First-principles data

We ran r²SCAN on ZnSr2Ba [P4mm] and found that its cohesive energy is 1.86 eV/atom and its density is 3.54 g/cm³.
When AlCa3Ge2 [Pnma] is calculated with r²SCAN, the cohesive energy is 3.55 eV/atom and the density is 3.12 g/cm³.
When CrAs2F [C2] is calculated with r²SCAN, the cohesive energy is 3.46 eV/atom and the density is 5.01 g/cm³.
When CeScH2Br4 [P-6m2] is calculated with r2SCAN+rVV10, the cohesive energy is 3.96 eV/atom and the density is 4.81 g/cm³.
We ran r²SCAN on PuLi2AsN [I4/mcm] and found that its cohesive energy is 3.87 eV/atom, its density is 7.37 g/cm³ and its formation energy with spin-orbit coupling is -1.072 eV/atom.
We ran AFQMC on C3Si5 [I-42m] and found that its cohesive energy is 5.718 eV/atom.
When U2BiCs3S9 [P-3m1] is calculated with r2SCAN+rVV10, the cohesive energy is 4.28 eV/atom, the density is 5.29 g/cm³ and the formation energy with spin-orbit coupling is -1.302 eV/atom.
We ran r2SCAN+rVV10 on UY3Cs4Te8 [R-3m] and found that its cohesive energy is 4.20 eV/atom, its density is 5.40 g/cm³ and its formation energy with spin-orbit coupling is -1.552 eV/atom.
When NaPuI4 [C2/m] is calculated with r2SCAN+rVV10, the cohesive energy is 3.19 eV/atom, the density is 5.25 g/cm³ and the formation energy with spin-orbit coupling is -1.383 eV/atom.
We ran r²SCAN on MgBa4Na3 [P4/mmm] and found that its cohesive energy is 1.65 eV/atom and its density is 2.67 g/cm³.
When ordered Ba0.375Sr0.625 [Cmmm] is calculated with r²SCAN, the cohesive energy is 1.87 eV/atom and the density is 2.91 g/cm³.